First-principles data

Calculations on the As2TeSe6 (1 0 0) surface in C2/m with r2SCAN+D4 yield a surface energy of 0.23 J/m^2. Calculations on C11H10N2O2 in P21 with r2SCAN+rVV10 shifted to the HSE06 gap yield a direct absorption onset at α = 1 μm⁻¹ of 4.42 eV, a computed absorption threshold measured from the band-gap energy of 0.04 eV, a direct absorption onset at α = 10 μm⁻¹ of 4.58 eV, a direct absorption coefficient at 589 nm of 0.00 per μm and a theoretical maximum power conversion efficiency of a 0.5 μm thick solar cell from direct absorption of 0.0 %. Calculations on PtPdCa2Ge4 in Amm2 with r2SCAN meta-GGA (remark: metallic, and in good metals electrons carry most of the heat) yield a ratio of bulk to shear moduli (K/G) of 2.42, a speed of sound (longitudinal) of 3.89 km s⁻¹, a transverse speed of sound of 2.01 km s⁻¹, an average speed of sound of 2.25 km s⁻¹, a θ_Debye of 249 K and an amorphous limit of the lattice thermal conductivity of 0.61 W m-1 K-1. Calculations on C7H3Cl2NO in P-1 with r2SCAN + spin-orbit coupling yield a spin splitting of the valence band of 0.00 meV, a k-linear spin-splitting coefficient of the valence band of 0.00 eV Å, a spin-splitting energy ΔE (CB) of 0.00 meV and a spin-splitting strength α in the conduction band of 0.00 eV Å. With r2SCAN meta-GGA, we obtain for Zr5Sc7 in Cm a net magnetization of 0.031 T and a DOS spin polarization at E_F of 2 %. With MACE-MPA-0 (machine-learned potential), we obtain for Al2CaS4 in I422 an arithmetic mean of the Voigt and Reuss shear moduli of 16.83 GPa, a VRH Young's modulus of 44.19 GPa, a single-crystal elastic constant C11 of 44.99 GPa, a single-crystal elastic constant C12 of 39.38 GPa, a single-crystal elastic constant C13 of 18.68 GPa and a single-crystal elastic constant C33 of 124.9 GPa. With HSE06 + spin-orbit coupling, we obtain for holes in Ca2NaIO6 in P21/c (remark: The holes are so heavy that they may hop rather than move in bands, which the calculation assumes) a Seebeck coefficient at 900 K and a carrier concentration of 1e+18 cm⁻³ of 871 μV K⁻¹, a Seebeck coefficient at 900 K and a carrier concentration of 1e+19 cm⁻³ of 673 μV K⁻¹, a Seebeck coefficient at 900 K and a carrier concentration of 1e+20 cm⁻³ of 475 μV K⁻¹ and a Seebeck coefficient at 900 K and a carrier concentration of 1e+21 cm⁻³ of 274 μV K⁻¹. With r2SCAN meta-GGA, we obtain for Fe5CrTa6 in Cmmm a nearest-neighbour Ta–Fe distance of 2.64 Å and a nearest-neighbour Ta–Cr distance of 2.65 Å. With r2SCAN meta-GGA, we obtain for Pb2MgIrO6 in P21/c an enthalpy of formation of -1.44 eV atom⁻¹. With r2SCAN meta-GGA, we obtain for SnPt2Sc in Cmcm an ε_1 at 633 nm of 1.3 and an imaginary part of the relative permittivity at 633 nm of 17. Calculations on MoO3(100) [Pnma] covered by BaZrO3(100) [Pm-3m] with r2SCAN+rVV10 yield an ideal work of separation (W_sep) of 0.473 J/m^2, a shortest nearest-neighbor distance across the interface of 2.44 Å and an interfacial dipole shift of -1.05 eV. With r2SCAN meta-GGA, we obtain for the TcTa2C2 (0 0 1) surface in P4/nmm an E_vac − E_F of 2.83 eV.